Simulation summary

Ni2B in I4/mcm, -2% biaxial strain in the (001) plane
functional: PBEsol+DMFT
electronic heat capacity coefficient γ: 4.887 mJ/(mol K²)

CaNi4Ga4 in P42/nmc
functional: r²SCAN
energy above hull: 84 meV/atom
cohesive energy: 3.94 eV/atom
states at Fermi level: 0.61 per eV per atom
unenhanced Sommerfeld coefficient: 12.87 mJ/(mol K²)
density: 6.98 g/cm³